First-principles data

Mg8Ca13Te7O42 (space group #8)
functional: r²SCAN
mass density: 4.65 g cm⁻³
energy relative to competing phases: 30 meV/atom
cohesive energy: 5.02 eV atom⁻¹

PbF2 (space group Fm-3m)
functional: r²SCAN
mass density: 7.84 g cm⁻³
energy relative to competing phases: -196 meV/atom
cohesive energy: 4.08 eV atom⁻¹
lab value: density = 7.762 g/cm³ (CaF2 type, powder, 310 K, X-ray diffraction); PbF2 (phase not stated): cohesive energy = 244.2 kcal/mol

Ag9MnO2 (space group #164)
functional: r²SCAN
largest local moment: 2.92 μ_B
volume magnetization μ_0M: 0.00 T
magnitude of the spin polarisation of the Fermi-level density of states: 0.0 %
magnetic energy difference ΔE = E_other − E_FM (lowest-energy other order): -47 meV per magnetic atom

AlGaInP3 (space group #156), [0001] axis strained uniaxially by +2.4%
functional: LDA
volume: 21.8 Å^3/atom

Cs2GeBr6 (space group #225)
functional: HSE06
computed band-gap energy: 1.79 eV

MoFeBa2O6 (space group #139)
functional: r2SCAN+U
mass density: 6.42 g cm⁻³

PaKCl6 (space group #216)
functional: r2SCAN+rVV10
volume: 32.7 Å^3/atom

PbSb2O6-type SrSb2O6 (space group P-31m)
functional: r²SCAN
hole effective mass in the heaviest direction: 8.22 m_e
VB1–VB2 splitting at the VBM: 0.42 eV
smallest vertical gap to the next band up among states near the conduction band edge: 2.89 eV
minimum VB1–VB2 splitting over states near the VBM: 0.09 eV
splitting between the spin-up and spin-down conduction band minima: 0.00 eV
splitting between the spin-up and spin-down valence band maxima: 0.00 eV

Sn3TiS8 (space group #65), pressure: 1.5 GPa
functional: r²SCAN
density of states N(E) averaged over approximately E_F ± 0.4 eV: 0.317 states/eV per atom

AlCuAgNb (space group #99)
functional: PBEsol
mass density: 8.084 g cm⁻³
nearest-neighbor distance averaged over all atoms: 2.631 Å
lattice parameter along the a axis: 2.847 Å
c lattice constant: 7.380 Å
average of the 12 shortest interatomic distances from the Nb site: 2.861 Å

BaAgH (space group Cmcm), compare: mixture
functional: PBEsol against the same mixture
PBEsol energy relative to the mixture of competing phases: 82 meV/atom

SnAgSm3S7 (space group #173)
functional: r²SCAN
mass density: 5.55 g cm⁻³
energy relative to competing phases: 5 meV/atom